Simulation summary

## SrSnO$_{2}$ (Pbca)
r2SCAN results
density: 5.33 g/cm3
energy above the lowest-energy combination of other phases: 35 meV/atom
cohesive energy of the solid: 4.96 eV/atom

## a-Al$_{0.57}$Ta$_{0.43}$O$_{1.93}$
r2SCAN+rVV10 results
remark: a learned potential made the glass
density: 5.803 g/cm3
modulus of elasticity: 116.296 GPa
avg. CN of cations: 4.980
mean nearest-neighbour bond distance: 1.879 angstrom
per-atom formation energy: -3.111 eV/atom

## FeCoB$_{2}$ (P2$_{1}$/m)
r2SCAN results
density: 7.24 g/cm3
energy above the lowest-energy combination of other phases: 39 meV/atom
DOS(E$_{F}$): 0.46 per eV per atom

## a-Ge$_{0.29}$As$_{0.34}$Te$_{0.37}$
r2SCAN+rVV10 results
remark: a learned potential made the glass
density: 5.199 g/cm3
modulus of elasticity: 27.540 GPa
average atomic coordination: 2.947
mean nearest-neighbour bond distance: 2.581 angstrom
per-atom formation energy: 0.079 eV/atom

## GeO (Pbcm)
r2SCAN+rVV10 results
density: 4.96 g/cm3

## CdInBiTe (R3m)
PBEsol results
density: 6.474 g/cm3
mean NN distance: 2.859 angstrom
cell length a: 4.677 angstrom
unit cell dimension c: 22.90 angstrom
Bi-site bond length averaged over the 4 nearest neighbours: 2.870 angstrom

## amorphous Ge29Si24Te31Se16
r2SCAN+rVV10 results
remark: a learned potential made the glass
density: 4.60 g/cm3

## GdB (Cmcm)
r2SCAN results
density: 7.30 g/cm3
energy above the lowest-energy combination of other phases: 10 meV/atom
cohesive energy of the solid: 5.52 eV/atom
DOS(E$_{F}$): 0.45 per eV per atom

## MgMnTe2 (R-3m)
r2SCAN results
density: 5.40 g/cm3
energy above the lowest-energy combination of other phases: 92 meV/atom
cohesive energy of the solid: 3.11 eV/atom

## Ga2IrO6 (P321)
r2SCAN results
density: 7.75 g/cm3
energy above the lowest-energy combination of other phases: 71 meV/atom
cohesive energy of the solid: 4.73 eV/atom

## MoBO3 (No. 167)
r2SCAN+U results
density: 5.06 g/cm3
energy above the lowest-energy combination of other phases: -105 meV/atom

## a-Si$_{0.75}$Na$_{0.14}$Ti$_{0.11}$O$_{1.79}$
r2SCAN+rVV10 results
remark: a learned potential made the glass
density: 2.403 g/cm3
modulus of elasticity: 60.311 GPa
avg. CN of cations: 4.255
mean nearest-neighbour bond distance: 1.796 angstrom
per-atom formation energy: -2.949 eV/atom

## Pb$_{3}$Ge$_{7}$ (R3m)
r2SCAN results
density: 6.796 g/cm3
mean NN distance: 2.571 angstrom
cell length a: 3.964 angstrom
unit cell dimension c: 60.85 angstrom
Pb-site bond length averaged over the 4 nearest neighbours: 3.254 angstrom

## CaInGe$_{2}$Te$_{4}$ (R$\bar{3}$m)
r2SCAN results
density: 5.76 g/cm3
cohesive energy of the solid: 3.18 eV/atom
DOS(E$_{F}$): 0.366 per eV per atom

## gallium antimonide (P4$_{2}$/mnm)
r2SCAN results
remark: doubtful
density: 5.213 g/cm3
measured: GaSb (F-43m): density 5.62 g/cm³ (298 K)

## a-In$_{0.76}$Ga$_{0.18}$Zn$_{0.06}$O$_{x}$
r2SCAN+rVV10 results
remark: a learned potential made the glass
density: 6.538 g/cm3
modulus of elasticity: 104.757 GPa
avg. CN of cations: 5.273
mean nearest-neighbour bond distance: 2.105 angstrom
per-atom formation energy: -1.811 eV/atom

## Ca$_{2}$PtZn$_{4}$Ge$_{3}$ (P$\bar{4}$m2)
r2SCAN results
density: 6.76 g/cm3

## Ni2HfTe2 (Pnma)
r2SCAN results
density: 8.49 g/cm3
energy above the lowest-energy combination of other phases: 68 meV/atom
cohesive energy of the solid: 4.63 eV/atom
DOS(E$_{F}$): 0.52 per eV per atom

## L12 ZrRh$_{3}$ (Pm$\bar{3}$m)
r2SCAN results
density: 10.94 g/cm3
mean NN distance: 2.779 angstrom
cell length a: 3.930 angstrom
Zr-site bond length averaged over the 12 nearest neighbours: 2.779 angstrom
measured: a = 3.926 Å (Cu3Au type)

## amorphous silicon aluminum boron oxynitride (Al/(Si+Al+B) = 0.17, B/(Si+Al+B) = 0.17, N/(N+O) = 0.54)
r2SCAN+rVV10 results
remark: a learned potential made the glass
density: 2.694 g/cm3
modulus of elasticity: 151.658 GPa
avg. CN of cations: 3.822
mean nearest-neighbour bond distance: 1.681 angstrom
per-atom formation energy: -1.838 eV/atom

## Mg$_{3}$Rh$_{5}$B$_{2}$ (P4/mbm)
r2SCAN results
density: 7.78 g/cm3
energy above the lowest-energy combination of other phases: -34 meV/atom
cohesive energy of the solid: 5.07 eV/atom
DOS(E$_{F}$): 0.29 per eV per atom

## TiGe$_{2}$O$_{6}$ (P$\bar{3}$1m)
r2SCAN results
density: 5.57 g/cm3
energy above the lowest-energy combination of other phases: 68 meV/atom
cohesive energy of the solid: 5.53 eV/atom

## CoNi2In (P4/mmm)
PBEsol results
density: 9.547 g/cm3
mean NN distance: 2.487 angstrom
cell length a: 3.002 angstrom
unit cell dimension c: 5.621 angstrom
In-site bond length averaged over the 12 nearest neighbours: 2.740 angstrom

## (CF$_{4}$)(NOF$_{3}$) (P1)
r2SCAN+rVV10 results
density: 2.40 g/cm3
energy above the lowest-energy combination of other phases: 0 meV/atom
cohesive energy of the solid: 3.44 eV/atom

## amorphous Ge24Sb15Se42Te19
r2SCAN+rVV10 results
remark: a learned potential made the glass
density: 4.952 g/cm3
modulus of elasticity: 20.554 GPa
average atomic coordination: 2.668
mean nearest-neighbour bond distance: 2.553 angstrom
per-atom formation energy: -0.120 eV/atom

## a-Zr$_{0.66}$Hf$_{0.34}$O$_{x}$
r2SCAN+rVV10 results
remark: a learned potential made the glass
density: 6.93 g/cm3

## Zr3Ta2N4 (P63/mmc)
PBEsol results
density: 10.42 g/cm3
energy above the lowest-energy combination of other phases: 49 meV/atom
DOS(E$_{F}$): 0.27 per eV per atom

## LiBe2AlS4 (Pmn21)
r2SCAN results
density: 2.22 g/cm3
energy above the lowest-energy combination of other phases: 46 meV/atom
cohesive energy of the solid: 4.38 eV/atom

## NbVSe5 (C2)
PBEsol results
density: 6.065 g/cm3
mean NN distance: 2.409 angstrom
cell length a: 15.05 angstrom
length of lattice vector b: 6.300 angstrom
unit cell dimension c: 6.413 angstrom
lattice parameter β (conventional cell): 103.9 degrees

## Sc4Ag (C2/m)
r2SCAN results
density: 4.13 g/cm3

## amorphous Hf51La29Sc20 oxynitride with 19% N
r2SCAN+rVV10 results
remark: a learned potential made the glass
density: 7.61 g/cm3

## a-Ge$_{0.35}$Sb$_{0.21}$Te$_{0.13}$S$_{0.31}$
r2SCAN+rVV10 results
remark: a learned potential made the glass
density: 4.681 g/cm3
modulus of elasticity: 31.882 GPa
average atomic coordination: 2.937
mean nearest-neighbour bond distance: 2.536 angstrom
per-atom formation energy: -0.065 eV/atom